Simulation summary

DFT (r2SCAN) predicts that Si as a dilute alloying solute in tetragonal PdTa in #129 (remark: it replaces Ta) has a heat of solution at saturation of 1.30 eV and a change of volume of -5.9 Å³ per solute atom.

DFT (r2SCAN) predicts that Ta as a dilute alloying solute in tetragonal GaMnGe in #129 (remark: it replaces Mn) has a heat of solution at saturation of 0.11 eV, a change of volume of 5.4 Å³ per solute atom and a solute moment of 0.2 μB.

DFT (r2SCAN) predicts that a dilute O solute on C's site in Nb2C in Pnma has a heat of solution at saturation of 0.23 eV and a change of volume of -1.9 Å³ per solute atom.

DFT (r2SCAN) gives a dilute B(Si) center in tetragonal Zr2Si in #140 a heat of solution at saturation of 0.94 eV and a change of volume of -7.9 Å³ per solute atom.

DFT (r2SCAN) gives Si as a dilute alloying solute in AlB2-type ScB2 in #191 (remark: it replaces B) a heat of solution at saturation of 0.64 eV, a change of volume of 9.4 Å³ per solute atom and a strongest binding with a neighbouring vacancy of 0.45 eV.

DFT (r2SCAN) gives Ga as a dilute alloying solute in hexagonal SnCu3 in #194 (remark: it replaces Sn) a heat of solution at saturation of 0.08 eV and a change of volume of -7.0 Å³ per solute atom.

DFT (r2SCAN) gives Sn as a dilute alloying solute in L10 PtFe (remark: it replaces Fe) a heat of solution at saturation of 0.58 eV and a change of volume of 7.9 Å³ per solute atom.

DFT (r2SCAN) predicts that a dilute Zr(Hf) center in cubic HfB12 in #225 has a heat of solution at saturation of -0.45 eV and a change of volume of 0.8 Å³ per solute atom.